| crystal | space group | case | experiment | theory | result |
|---|---|---|---|---|---|
| CdIn2Te3 | No. 156 | - | - | r²SCAN+rVV10 | energy above competing phases 68 meV/atom |
| K2FeGeTe4 | C2 | - | - | r²SCAN | net magnetic moment 0.5 μB/atom |
| 4H-S2Sn | - | free-standing 2D crystal, 3-layer slab | - | PBE+D3(BJ) | cleavage energy 0.3 J/m2 |
| TaTe4Ti | No. 10 | - | - | r²SCAN+rVV10 | density 7.46 g/cm³; energy above competing phases 16 meV/atom; cohesive energy 4.49 eV/atom; states at Fermi level 0.54 per eV per atom |
| hieratite (F6K2Si) | - | under 9 GPa pressure | - | PET-OMAD-S (machine-learned potential) | mean lattice thermal conductivity at 300 K 3.646 W/(m K); mean lattice thermal conductivity at 300 K with a single isotope of each element 3.664 W/(m K) |
| delafossite CuO2Y | No. 166 | - | - | GGA-PBEsol | shear modulus (Hill average) 35.53 GPa; Young's modulus (Hill average) 97.54 GPa; elastic constant C11 188.9 GPa; elastic constant C12 68.64 GPa; elastic constant C13 94.72 GPa |
| cubic AsB | - | -1.2% biaxial strain parallel to (001) | - | PBE+D3 | hole mass (harmonic mean over directions) 0.231 m_e; energy relative to the unstrained cell 3.910 meV/atom; mean in-plane stress, positive in tension -3.829 GPa |
| HLi5O2 | No. 44 | - | - | r²SCAN | net magnetic moment 0.0 μB/atom |
| As4O14SiTi | No. 5 | gap: G0W0 | - | the Bethe-Salpeter equation (on r²SCAN's bands) | binding energy of the lowest singlet exciton by the Bethe-Salpeter equation 1.468 eV; height of the lowest singlet exciton above the lowest triplet 61.1 meV |
| CoSb2Zr2 | No. 224 | - | - | r²SCAN | formation energy -0.6 eV/atom |
| HfNiRuSi2 | No. 119 | - | - | GGA-PBEsol | elastic constant C33 348.9 GPa; elastic constant C44 92.86 GPa; Poisson's ratio (Hill average) 0.299; longitudinal speed of sound in a polycrystal 5.958 km/s; transverse speed of sound in a polycrystal 3.190 km/s; elastic Debye temperature 439.0 K |
| rock-salt CTi | - | under 3 GPa pressure | - | LDA | density of states within about 0.2 eV of the Fermi level 0.150 states/eV per atom |
| CeIrGa2 | Cmcm | - | - | r²SCAN | density 10.44 g/cm³; cohesive energy 4.97 eV/atom; states at Fermi level 1.056 per eV per atom |
| MoN2W | No. 187 | - | - | PET-OMAD-S (machine-learned potential) | volume 10 Å³/atom |
| TiCuAl2 | P4/mmm | - | - | MACE-MPA-0 (machine-learned potential) | volume 15 Å³/atom |
| Ge2SbY4 | No. 122 | - | - | r²SCAN | net magnetic moment 0.1 μB/atom |
| Ir2ZnZr | No. 225 | - | - | LDA | density of states within about 0.2 eV of the Fermi level 0.119 states/eV per atom |
| Ca2ZnN2 | I4/mmm | - | - | GGA-PBE | hole mass (harmonic mean over directions) 0.789 m_e |
| F4IO2Sb | No. 5 | - | - | r²SCAN+D4 | formation energy -1.7 eV/atom |
| CsI5Tl4 | No. 87 | - | - | r²SCAN+rVV10 | formation energy -0.9 eV/atom |
| CTi2Zr | No. 194 | - | - | GGA-PBEsol | density of states within about 0.4 eV of the Fermi level 0.823 states/eV per atom |
| BiF6Mo | No. 225 | - | - | r²SCAN | density 4.35 g/cm³; energy above competing phases 71 meV/atom; cohesive energy 4.18 eV/atom |
| BrO3Rb | No. 160 | - | - | r²SCAN | volume 18 Å³/atom |
| MnS | P4/nmm | - | MnS (Fm-3m): Néel temperature = 160 K (fcc magnetic ion lattice) | r²SCAN+rVV10 fit to orders, Monte Carlo | Néel temperature by the fit to orders 632 K |
| Ba3Zr2SnO9 | Cmmm | - | - | rigid-ion Morse (force field) | shear modulus (Hill average) 99.75 GPa; Young's modulus (Hill average) 250.5 GPa; Poisson's ratio (Hill average) 0.255; longitudinal speed of sound in a polycrystal 6.820 km/s; transverse speed of sound in a polycrystal 3.909 km/s; elastic Debye temperature 529.8 K |
| fluoroperovskite CaCsF3 | - | - | - | r²SCAN | volume 19 Å³/atom |
| CaCd2P2 | No. 164 | - | - | r²SCAN | hole mass (harmonic mean over directions) 0.217 m_e |
| BaO6SnZr2 | No. 25 | +1% biaxial strain parallel to (001) | - | PET-MAD-S 1.6 (machine-learned potential) | energy relative to the unstrained cell 2.242 meV/atom; mean in-plane stress, positive in tension 2.469 GPa |
| Se2SnZn | No. 160 | free-standing 2D crystal, layer number N = 1 | - | PBE+D3(BJ) | cleavage energy 0.4 J/m2 |
| B4Hf5Ru11 | No. 83 | - | - | r²SCAN | formation energy -0.6 eV/atom |
| Sr2ZrTiO6 | I4/m | - | - | r²SCAN | net magnetic moment 0.0 μB/atom |
| Co3Fe8Rh5 | No. 221 | - | - | r²SCAN | density 9.25 g/cm³; energy above competing phases 28 meV/atom; cohesive energy 5.12 eV/atom; states at Fermi level 0.73 per eV per atom |